{"formula": "Sc2Ru3Ga", "sg": "R-3m, rhombohedral", "xc": "r2SCAN", "remark": "metallic, and in good metals electrons carry most of the heat", "Pugh ratio (K/G)": 3.14, "longitudinal sound velocity [km s⁻¹]": 5.51, "vt [km s⁻¹]": 2.61, "average sound velocity [km s⁻¹]": 2.93, "Debye temperature [K]": 344, "amorphous limit of the lattice thermal conductivity [W/mK]": 0.92}
{"formula": "Pd2PtSn4", "sg": "R-3m, rhombohedral", "xc": "r2SCAN", "remark": "metallic, and in good metals electrons carry most of the heat", "Pugh ratio (K/G)": 3.08, "longitudinal sound velocity [km s⁻¹]": 3.97, "vt [km s⁻¹]": 1.89, "average sound velocity [km s⁻¹]": 2.13, "Debye temperature [K]": 229, "amorphous limit of the lattice thermal conductivity [W/mK]": 0.56}
{"formula": "SrCaRu2O6", "sg": "Pmc21, orthorhombic", "xc": "r2SCAN", "remark": "metallic, and in good metals electrons carry most of the heat", "Pugh ratio (K/G)": 2.34, "longitudinal sound velocity [km s⁻¹]": 7.07, "vt [km s⁻¹]": 3.69, "average sound velocity [km s⁻¹]": 4.13, "Debye temperature [K]": 540, "amorphous limit of the lattice thermal conductivity [W/mK]": 1.6}
{"formula": "Nb12Bi3Sb", "sg": "Pmmm", "xc": "r2SCAN", "remark": "metallic, and in good metals electrons carry most of the heat", "Pugh ratio (K/G)": 2.29, "longitudinal sound velocity [km s⁻¹]": 5.16, "vt [km s⁻¹]": 2.71, "average sound velocity [km s⁻¹]": 3.03, "Debye temperature [K]": 338, "amorphous limit of the lattice thermal conductivity [W/mK]": 0.83}
{"formula": "Ba2Zn3In2", "sg": "C2/m, monoclinic", "xc": "r2SCAN", "remark": "metallic, and in good metals electrons carry most of the heat", "Pugh ratio (K/G)": 2.27, "longitudinal sound velocity [km s⁻¹]": 3.17, "vt [km s⁻¹]": 1.67, "average sound velocity [km s⁻¹]": 1.86, "Debye temperature [K]": 179, "amorphous limit of the lattice thermal conductivity [W/mK]": 0.38}
{"formula": "MgCo3O6", "sg": "C2", "xc": "r2SCAN+U", "Pugh ratio (K/G)": 1.65, "longitudinal sound velocity [km s⁻¹]": 6.96, "vt [km s⁻¹]": 4.02, "average sound velocity [km s⁻¹]": 4.47, "Debye temperature [K]": 622, "amorphous limit of the lattice thermal conductivity [W/mK]": 1.8}
{"formula": "Ni2Pt2Cu", "sg": "Immm", "xc": "r2SCAN", "remark": "metallic, and in good metals electrons carry most of the heat", "Pugh ratio (K/G)": 2.81, "longitudinal sound velocity [km s⁻¹]": 4.68, "vt [km s⁻¹]": 2.30, "average sound velocity [km s⁻¹]": 2.59, "Debye temperature [K]": 329, "amorphous limit of the lattice thermal conductivity [W/mK]": 0.94}
{"formula": "Ca3LaNi8", "sg": "R3m, rhombohedral", "xc": "r2SCAN", "remark": "metallic, and in good metals electrons carry most of the heat", "Pugh ratio (K/G)": 2.69, "longitudinal sound velocity [km s⁻¹]": 4.79, "vt [km s⁻¹]": 2.39, "average sound velocity [km s⁻¹]": 2.68, "Debye temperature [K]": 321, "amorphous limit of the lattice thermal conductivity [W/mK]": 0.86}
{"formula": "Ca3Zn2P4", "sg": "C2/m, monoclinic", "xc": "r2SCAN", "Pugh ratio (K/G)": 1.58, "longitudinal sound velocity [km s⁻¹]": 5.95, "vt [km s⁻¹]": 3.48, "average sound velocity [km s⁻¹]": 3.86, "Debye temperature [K]": 421, "amorphous limit of the lattice thermal conductivity [W/mK]": 0.97}
{"formula": "alpha-VO(SO4)", "xc": "r2SCAN+U+rVV10", "Pugh ratio (K/G)": 1.08, "longitudinal sound velocity [km s⁻¹]": 6.26, "vt [km s⁻¹]": 4.03, "average sound velocity [km s⁻¹]": 4.43, "Debye temperature [K]": 593, "amorphous limit of the lattice thermal conductivity [W/mK]": 1.6}
{"formula": "Ti3AlN", "sg": "Pm-3m, cubic", "xc": "r2SCAN", "remark": "metallic, and in good metals electrons carry most of the heat", "Pugh ratio (K/G)": 5.78, "longitudinal sound velocity [km s⁻¹]": 6.96, "vt [km s⁻¹]": 2.61, "average sound velocity [km s⁻¹]": 2.96, "Debye temperature [K]": 367, "amorphous limit of the lattice thermal conductivity [W/mK]": 1.2}
{"formula": "Mg5AgIn", "sg": "P4/mmm, tetragonal", "xc": "r2SCAN", "remark": "metallic, and in good metals electrons carry most of the heat", "Pugh ratio (K/G)": 1.90, "longitudinal sound velocity [km s⁻¹]": 4.61, "vt [km s⁻¹]": 2.57, "average sound velocity [km s⁻¹]": 2.86, "Debye temperature [K]": 302, "amorphous limit of the lattice thermal conductivity [W/mK]": 0.68}